## PbZrO3/LaSc0.25Lu0.75O3 on LaSc0.25Lu0.75O3(001)
a dielectric-dependent hybrid + SOC results
hole barrier from the first layer into the second: 0.418 eV
computed first layer's gap: 3.372 eV
computed second layer's gap: 6.296 eV

## Mo0.25W0.75S2 on PtSSe
r²SCAN+rVV10 results
binding energy: 16.0 meV/Å²
spacing: 3.44 Å
interface dipole: 0.0343 eV

## anti-CdI2-type Ti2O (space group P-3m1), at 600 K
DFT (r2SCAN) results
remark: metallic, and in good metals electrons carry most of the heat; by r2SCAN, their part is 38 W/(m K) at 300 K; the lattice part leaves out scattering by electrons, so may be too high
lattice thermal conductivity: 20 W/(m K)
isotopically pure lattice thermal conductivity: 21 W/(m K)
lattice thermal conductivity in 100 nm grains: 16 W/(m K)
lattice thermal diffusivity: 6.1 mm²/s
isochoric heat capacity: 3.25 MJ/(m³ K)
heat capacity weighted anharmonic linewidth percent of frequency: 1.4

## tetragonal Sc4Sr (space group I4/mmm)
DFT (r2SCAN) results
field gradient Vzz (Sr): -6.89 ×10²¹ V/m²
field gradient's asymmetry (Sr): 0.00
quadrupole coupling size (Sr): 50.8 MHz
highest NQR line (Sr): 8.47 MHz

## monoclinic Br2ISc (space group C2/m)
DFT (r2SCAN) results
remark: doubtful: it includes the strain energy of another functional's geometry
formation energy: -1.6 eV per atom

## orthorhombic BaRh5Sb2 (space group Immm)
DFT (r2SCAN) results
formation energy: -0.4 eV per atom

## germanium/Hg0.125Mg0.875S0.75Se0.125Te0.125 heterojunction (substrate: In0.3125Ga0.6875As(110))
HSE06 + SOC results
remark: this method failed a lab check: barrier for electrons
electron barrier from the first layer into the second: 0.292 eV

## KLiMn(CO3)(PO4) (space group P21)
r²SCAN+U results
energy above hull: 14 meV/atom
density: 2.64 g/cm³